DFT results

Within r2SCAN, AlB$_{3}$As$_{4}$ in P-43m is found to have a volume of the unit cell of 128.0 Å³ and a number of formula units Z of 1.

Within r²SCANh, Cd$_{2}$Zn$_{2}$AsPI$_{2}$ in Pc is found to have a volume of the unit cell of 472.3 Å³ and a number of atoms in the cell of 16.

Within PBEsol, Ta3Pb in Pm-3n is found to have a volume of the unit cell of 149.8 Å³ and a number of formula units Z of 2.

Within PBE, K2ReI6 in Fm-3m is found to have a volume of the unit cell (Z = 4) of 1524 Å³ and a volume per atom of 42.35 Å³.

Within PBEsol, Sr$_{2}$Ca$_{2}$SiGe in Pmn2$_{1}$ is found to have a volume of the unit cell of 354.9 Å³ and a number of atoms in the cell of 12.

Rh$_{2}$IrSb in I4/mmm was studied in SevenNet-l3i5 (machine-learned potential) (remark: doubtful: it relaxed to a cell whose proportions differ from the given one's by over 8%), where its volume of the unit cell equals 126.8 Å³ and its number of formula units Z equals 2.

OsSi in Pm-3m was studied in r2SCAN, where its volume of the unit cell (Z = 1) equals 25.30 Å³.

C$_{6}$H$_{12}$O$_{6}$Re$_{2}$S$_{2}$ in P-1 was studied in vdW-DF-cx, where its volume of the unit cell equals 312.1 Å³, its number of atoms in the cell equals 28 and its volume per atom equals 11.14 Å³.

Within SevenNet-0+D3(BJ) (machine-learned potential), Zn$_{6}$Sb$_{3}$AsO$_{12}$ in Pc is found to have a volume of the unit cell of 684.2 Å³ and a number of atoms in the cell of 44.

body-centered cubic Ag was studied in PBE, where its volume of the unit cell (2 atoms) equals 35.84 Å³.

Bi$_{2}$Te$_{3}$ in I4$_{1}$md was studied in PET-OMat-S (machine-learned potential), where its volume of the unit cell equals 828.0 Å³ and its number of atoms in the cell equals 20.

Within PBE, Ti$_{2}$W$_{3}$SiC$_{4}$ in P-6m2 is found to have a volume of the unit cell of 113.4 Å³ and a number of formula units Z of 1.

Within HSE06, Mg$_{2}$ZnAl$_{6}$ in C2/m is found to have a volume of the unit cell of 333.5 Å³ and a number of atoms in the cell of 18.

RbCdBr$_{3}$ in Pm-3m was studied in PBEsol, where its volume of the unit cell equals 162.6 Å³ and its number of atoms in the cell equals 5.

Within PBEsol+D3, Ba$_{3}$MgO$_{4}$ in Cmmm is found to have a volume of the unit cell of 289.5 Å³ and a number of atoms in the cell of 16.

Au$_{2}$(O$_{2}$)F$_{6}$ in Ibam was studied in r²SCAN+rVV10, where its volume of the unit cell equals 619.2 Å³ and its number of formula units Z equals 4.